First-principles data

r2SCAN run on UAg2S3 (C2/m, No. 12) finished: average Bader volume of Ag = 21.0 Å^3, average Bader volume of U = 19.8 Å^3, average Bader volume of S = 25.4 Å^3
r2SCAN+rVV10 run on Au2La3As4 (C2/m, No. 12) finished: average Bader volume of La = 22.1 Å^3, average Bader volume of Au = 23.8 Å^3, average Bader volume of As = 26.9 Å^3
r2SCAN run on Ga3ZnMg4 (P4/mmm, No. 123) finished: average Bader volume of Mg = 6.5 Å^3, average Bader volume of Zn = 27.5 Å^3, average Bader volume of Ga = 30.9 Å^3
r2SCAN+U run on PuUO5 (C2/c, No. 15) finished: average Bader volume of U = 14.5 Å^3, average Bader volume of Pu = 16.9 Å^3, average Bader volume of O = 16.2 Å^3
r2SCAN+rVV10 run on HfCaBr6 (P-31m, No. 162) finished: average Bader volume of Ca = 14.0 Å^3, average Bader volume of Hf = 12.4 Å^3, average Bader volume of Br = 39.6 Å^3
r2SCAN+rVV10 run on BaAg6Cl12 (R-3) finished: average Bader volume of Ag = 17.7 Å^3, average Bader volume of Ba = 28.1 Å^3, average Bader volume of Cl = 26.1 Å^3
r2SCAN+rVV10 run on CdHgTe2 (R3m, No. 160) finished: average Bader volume of Hg = 29.9 Å^3, average Bader volume of Cd = 24.7 Å^3, average Bader volume of Te = 42.0 Å^3
r2SCAN run on Al4CaO7 (Pmn2_1, No. 31) finished: average Bader volume of Ca = 16.0 Å^3, average Bader volume of Al = 3.5 Å^3, average Bader volume of O = 18.4 Å^3
r2SCAN+rVV10 run on TlICl4 (Fddd, No. 70) finished: average Bader volume of Tl = 32.1 Å^3, average Bader volume of I = 25.8 Å^3, average Bader volume of Cl = 31.0 Å^3
r2SCAN+U run on Cr3KO8 (C2/m, No. 12) finished: average Bader volume of K = 19.9 Å^3, average Bader volume of Cr = 7.3 Å^3, average Bader volume of O = 16.3 Å^3
r2SCAN run on BiAl2Pd9 (P4/mmm, No. 123) finished: average Bader volume of Pd = 16.8 Å^3, average Bader volume of Al = 7.5 Å^3, average Bader volume of Bi = 18.2 Å^3
r2SCAN run on TiVWMo (F-43m) finished: average Bader volume of Ti = 10.2 Å^3, average Bader volume of V = 11.9 Å^3, average Bader volume of W = 20.8 Å^3, average Bader volume of Mo = 18.6 Å^3